Ga7AlP8 (F-43m), interstitial P | HSE06 hybrid DFT | (+1/0) thermodynamic transition level above the valence band edge 1.06 eV | (+1/0) thermodynamic transition level below the conduction band edge 1.21 eV | (0/−1) thermodynamic transition level above the valence band edge 1.28 eV | (0/−1) thermodynamic transition level below the conduction band edge 0.99 eV
SnRh3 (P63/mmc, No. 194), on the lattice of Ni3Sn | GGA-PBEsol (remark: doubtful) | near-Fermi-level density of states (DOS, window half-width ≈ 0.2 eV) 0.688 states/eV per atom
CuRh3 (R-3m, No. 166), (11-20) facet, 5.3 Å film | HSE06 hybrid DFT (remark: doubtful: it includes the strain energy of another functional's geometry) | E_surf 2.50 J/m²
AlPd4La (Cmmm, No. 65) | r2SCAN meta-GGA | number of 5d electrons per lanthanum atom in filled states 1.9 | E_F-referenced center of mass of the occupied La 5d partial DOS -2.97 eV | number of 4f electrons per lanthanum atom in filled states 0.2 | E_F-referenced center of mass of the occupied La 4f partial DOS -2.42 eV | number of 4d electrons per palladium atom in filled states 9.3 | E_F-referenced center of mass of the occupied Pd 4d partial DOS -3.17 eV
V3WCr2 (P4/mmm) | r2SCAN meta-GGA | V 3d contribution to N(E_F) in states per eV per V atom 0.78 | W 5d contribution to N(E_F) in states per eV per W atom 0.52 | Cr 3d contribution to N(E_F) in states per eV per Cr atom 0.62
Pt2Pd4Mg2B (I4/mmm, No. 139) | r2SCAN meta-GGA | free-carrier plasma frequency 4.14 eV | RMS Fermi velocity 5.20 ×10⁵ m/s | bulk resistivity × electron mean free path 16.3 ×10⁻¹⁶ Ω m² | ħω_p,min 3.99 eV | highest plasma frequency ω_p in any direction 4.44 eV | ρ × λ (best axis) 14.4 ×10⁻¹⁶ Ω m²
F-43m ZnTe(111)A on R-3m Bi2GeTe4(0001), fit 2 | r2SCAN+rVV10 | work of interfacial separation 0.358 J/m² | minimum distance across the interface d_min 2.96 Å | interface dipole potential 0.351 eV
lithium hexafluorotitanate (P-31m, No. 162) | G0W0+BSE | ground-state direct-exciton binding energy 3.277 eV | first bright exciton energy E_X 7.137 eV | n(589 nm) with excitonic effects 1.554
Ag2ZnSiS4 (Pc) | r2SCAN meta-GGA | average volume per atom 20.8 Å³ per atom
Fe2K3Cl9 (P-3m1, No. 164) | r2SCAN+U+rVV10 | shortest Fe–Cl distance 2.28 Å | shortest K–Cl distance 3.40 Å
ZnLiY4 (P4/mmm, No. 123) | HSE06 hybrid DFT | frequency of the lowest Γ-point optical mode (negative values denote imaginary frequencies) 65.91 1/cm
BaAlSiF (P4/nmm), (100) surface, 4.2 Å film | G0W0+BSE | ground-state direct-exciton binding energy 0.854 eV | first bright exciton energy E_X 1.686 eV
Sr4Zr3TiO12 (P-1) | r2SCAN meta-GGA | electron polaron level depth (E_CBM − ε_pol) 1.01 eV | self-trapping energy of the electron polaron 0.29 eV | electron self-trapping energy at a metal or metalloid site 0.29 eV
CrLi2OF5 (Cm, No. 8) | GGA-PBEsol | calculated bandgap energy 1.25 eV
GaIn4P3As2 (R3m, No. 160), +3% uniaxial strain along [11-20] | GFN1-xTB (tight binding) | average volume per atom 26.2 Å³ per atom
Cs2PaBr6 (Fm-3m) | r2SCAN+rVV10 | formation energy from the elements -1.96 eV atom⁻¹
PdYAs (P-62m, No. 189) | r2SCAN meta-GGA | optical reflectivity R at 450 nm 43 % | optical reflectivity R at 550 nm 42 % | optical reflectivity R at 633 nm 45 % | optical reflectivity R at 650 nm 46 %
cubic AcH2(111)/fcc Au(111) stack, lattice match 3 | r2SCAN+rVV10 | work of interfacial separation 2.31 J/m² | minimum distance across the interface d_min 3.02 Å | work function difference (AcH2 minus Au) -2.94 eV
Tl2Pb2NpO6 (C2/m) | r2SCAN+U | E_above_hull 71 meV atom⁻¹ | mass per unit volume 8.62 g/cm^3
MgAgAl4 (C2/m), +0.8% biaxial strain in the (001) plane | PET-OMat-S (machine-learned potential) | frequency of the lowest Γ-point optical mode (negative values denote imaginary frequencies) 76.66 1/cm
KNa2BiBr6 (R3) | revTPSS | calculated minimum vertical band gap 3.911 eV
Ir2BaGeB (I4mm, No. 107) | r2SCAN meta-GGA | D(E_F) with spin-orbit interaction 0.55 per eV per atom
Ta3N5(110) (pseudobrookite type) with an Au(111) overlayer | r2SCAN+rVV10 | equilibrium interfacial distance d_0 2.17 Å
Co2TaB4 (Immm, No. 71), (001) facet, 18.5 Å film | DFT-LDA | near-Fermi-level density of states (DOS, window half-width ≈ 0.2 eV) 0.419 states/eV per atom